DFT results

Calculations on monoclinic CsW₂Mo₂Cl₁₃ (space group C2) with r2SCAN+U+rVV10 yield a total spin moment of 0.00 μB/formula unit. With DFT (r2SCAN), we obtain for TlScS2 (space group R-3m) a net magnetisation per formula unit of 0.00 μ_B. With DFT (PBE), we obtain for hexagonal ScRuP (space group P6̄2m) a total magnetic moment of 0.00 μB per formula unit. With HSE06+D3, we obtain for cubic Zn₃BeSe₄ (space group P4̄3m) a total spin moment of 0.00 μB per formula unit. With optB86b-vdW, we obtain for ScRuNOF6 (space group Imm2) a total spin moment of 0.00 μB per formula unit. Calculations on hexagonal samarium oxide (space group P3̄m1) with PBEsol+SOC (remark: other calculations of this phase find no net moment) yield a magnetic moment per formula unit of 9.92 μB. Calculations on rhombohedral LaZr₆S₈ (space group R3̄) with DFT (PBE) yield a magnetic moment of 0.00 μB per formula unit. With DFT (r2SCAN), we obtain for Sc5ZnIn3 (space group P63/mcm) a net magnetisation per formula unit of 0.00 μ_B. With DFT (r2SCAN), we obtain for cubic YTaRu₂ (space group Fm3̄m) a net magnetic moment of 0.00 μB/formula unit. With hybrid DFT (HSE06), we obtain for Co2PdPtNi5 (space group P1) (remark: another spin order may be lower) a total magnetic moment of 9.11 μB/formula unit. Calculations on monoclinic CaBeSiO₄ (space group Cc) with DFT (r2SCAN) yield a magnetic moment of 0.00 μB per formula unit. Calculations on CrCl3 (space group R-3c) with hybrid DFT (HSE06) yield a total magnetic moment per formula unit of 0.00 μB. With r2SCAN+rVV10, we obtain for hexagonal Mo₅Ge₃ (space group P6₃/mcm) (remark: in its own antiferromagnetic order) a total magnetic moment per formula unit of 0.00 μB. With DFT (r2SCAN), we obtain for orthorhombic BaPtAl₂ (space group Cmcm) a magnetic moment of 0.00 μB/formula unit. With r2SCAN+U+rVV10, we obtain for monoclinic CoSnF₄ (space group P2₁/c) a net magnetisation per formula unit of 0.00 μ_B. With rVV10+SOC, we obtain for trigonal Ge₂NiF₆ (space group P3̄) (remark: another spin order may be lower) a magnetic moment of 2.00 μB per formula unit.